V2Fe5Pt [C222] was studied in r2SCAN (remark: doubtful; another spin order may be lower), where its magnetic moment equals 9.08 μB per formula unit.
Within r2SCAN, the dysprosium nickel antimonide DyNi₂Sb₂ [P4/nmm, tetragonal] (remark: 4f moments left out) is found to have a total magnetic moment per formula unit of 0.00 μB.
Within r2SCAN+D4, moly disilicide (MoSi₂) [P6₃/mmc, hexagonal] is found to have a total spin moment of 0.00 μB per formula unit.
Within r2SCAN+rVV10, Pd₂BiPo [P-6m2, hexagonal] is found to have a magnetic moment of 0.00 μB per formula unit.
Within r2SCAN, the rubidium silver ruthenium chloride RbAgRuCl₆ [P312, trigonal] (remark: another spin order may be lower) is found to have a magnetic moment per formula unit of 2.00 μB.
Within r2SCAN+rVV10, Al₂Si₄O₁₀(O₂) [P-1, triclinic] is found to have a magnetic moment of 0.00 μB/formula unit.
Y5Ge6 [Cmmm] was studied in r2SCAN, where its net magnetic moment equals 0.00 μB per formula unit.
the nickel chromium titanium sulfide NiCrTiS₄ [Imma, orthorhombic] was studied in r2SCANh, where its net moment equals 2.00 μB per formula unit.
the mercury nickel oxide HgNi₅O₆ [R-3m, rhombohedral] was studied in r2SCAN+U, where its net moment equals 0.00 μB/formula unit.
dysprosium orthoniobate (DyNbO₄) [I4₁/a, tetragonal] was studied in r2SCAN (remark: 4f moments left out), where its total magnetic moment equals 0.00 μB per formula unit.
Within PBEsol, CsTiOSe [Pmm2, orthorhombic] (remark: another spin order may be lower) is found to have a net magnetic moment of 1.00 μB/formula unit.
IrCo2Ni [Pmm2] was studied in PBE (remark: another spin order may be lower), where its magnetic moment equals 4.46 μB per formula unit.
the chromium tin telluride Cr₂SnTe₅ [P6₃/mmc, hexagonal] was studied in r2SCAN+rVV10, where its net moment per formula unit equals 0.00 μB.
Within r2SCAN, SnGeO₄ [P2₁/c, monoclinic] is found to have a magnetic moment of 0.00 μB/formula unit.
Mn3Fe2Pd [P3m1] was studied in AM05 (remark: not the ground state), where its net magnetic moment equals 16.10 μB per formula unit.
Within PBE, Ta7Mn6Si8 [P2/m] is found to have a net moment per formula unit of 0.00 μB.
CaTiGe [P4/nmm] was studied in r2SCAN, where its total magnetic moment equals 1.57 μB/formula unit.
rock-salt europium(II) oxide was studied in vdW-DF2, where its magnetic moment equals 6.95 μB per formula unit.
Co₆Fe₃Ge₃O₁₆ [P1, triclinic] was studied in r2SCAN, where its net magnetic moment equals 0.00 μB/formula unit.
Li6TeO6 [R-3] was studied in r2SCAN, where its total magnetic moment equals 0.00 μB/formula unit.
the Fe-Ni compound FeNi₅ [Cmmm, orthorhombic] was studied in r2SCAN, where its magnetic moment equals 6.47 μB per formula unit.
KLiMnS2 [I-4m2] was studied in PBE (remark: not the ground state), where its net moment per formula unit equals 5.0 μB.
Within r2SCAN, ReP₂O₇ [Pnnm, orthorhombic] is found to have a total spin moment of 0.00 μB per formula unit.
KNaBi₄V₂O₁₂ [P1, triclinic] was studied in r2SCAN+rVV10, where its magnetic moment per formula unit equals 0.00 μB.
Within r2SCAN, the Na-Tl-Bi compound Na₃Tl₄Bi₃ [Cmmm, orthorhombic] is found to have a magnetic moment of 0.00 μB per formula unit.
MnGeO₄ [Pmmm, orthorhombic] was studied in r2SCAN, where its net magnetic moment equals 0.00 μB/formula unit.
NdCdAsO [P4/nmm, tetragonal] was studied in r2SCAN (remark: 4f moments left out), where its magnetic moment equals 0.00 μB per formula unit.
Within PBEsol, Sm2AuAgSb4 [P-4m2] (remark: not the ground state) is found to have a total magnetic moment of 11.06 μB per formula unit.
MoO₂F [P4/mbm, tetragonal] was studied in r2SCAN+rVV10, where its net magnetic moment per formula unit equals 0.00 μB.
the magnesium thorium fluoride MgThF₆ [Fm-3m, cubic] was studied in r2SCAN, where its net magnetic moment equals 0.00 μB per formula unit.
the calcium palladium fluoride CaPd₂F₈ [C2/m, monoclinic] was studied in r2SCAN, where its total magnetic moment equals 0.00 μB/formula unit.
Within PW91, the Fe-Pt-Pd compound Fe₇PtPd₆ [P4/mmm, tetragonal] (remark: another spin order may be lower) is found to have a net magnetic moment of 23.23 μB/formula unit.